Within DFT (PBEsol), tetragonal CaAu2O4 (I41/a) is found to have a unit cell volume of 359.2 Å³, a number of atoms in the cell of 28 and a volume per atom of 12.83 Å³.
Within DFT-LDA, Cu2In3 (P-3m1) is found to have a unit cell volume (Z = 1) of 92.03 Å³.
Within DFT (PBEsol), rhombohedral MgCd2Zn4Te7 (R3m) is found to have a conventional cell volume (hexagonal axes, Z = 3) of 1278 Å³.
tetragonal Ti5Fe (P4/mmm) was studied in DFT (PBEsol), where its unit-cell volume (6 atoms) equals 91.22 Å³.
2H delafossite CuInO2 was studied in rev-vdW-DF2, where its unit cell volume equals 114.2 Å³ and its number of atoms in the cell equals 8.
monoclinic ordered Zr0.5Ti0.5O2 (Cm) was studied in DFT (PBEsol), where its unit cell volume (24 atoms) equals 318.0 Å³.
Within BEEF-vdW, hcp Ru (P63/mmc) is found to have a unit cell volume of 27.79 Å³, a number of atoms in the cell of 2 and a volume per atom of 13.90 Å³.
orthorhombic MgSnP2C2 (Pmm2) was studied in PET-OMAD-S (machine-learned potential) (remark: doubtful: it relaxed to a cell whose proportions differ from the given one's by over 8%), where its cell volume (Z = 1) equals 114.5 Å³.